Computed values

Mg2In2Pb [I4/mmm] | r2SCAN | volume of the unit cell: 246.8 Å³ | number of atoms in the cell: 10
MgMnSe2 [I-42d] | LDA | cell volume: 377.3 Å³ | number of atoms in the cell: 16
GaPNSb [P3m1] | SevenNet-0 (machine-learned potential) (remark: doubtful: it relaxed to a cell whose proportions differ from the given one's by over 8%) | unit-cell volume: 79.08 Å³ | number of formula units Z: 1
Sm2TiN3 [P-3m1] | PBE | volume of the unit cell (6 atoms): 82.20 Å³ | volume per atom: 13.70 Å³
Pa(BH4)3 [Fm-3c] | r2SCAN | unit-cell volume (128 atoms): 1492 Å³
Au (gold) [I4/mmm] | PBEsol | unit cell volume (2 atoms): 34.29 Å³ | volume per atom: 17.15 Å³
ZrSnSe4 [Cmmm] | LDA | unit-cell volume (12 atoms): 313.8 Å³
MnB2O4 [P21] | r2SCAN+U | unit cell volume (Z = 2): 123.2 Å³ | volume per atom: 8.800 Å³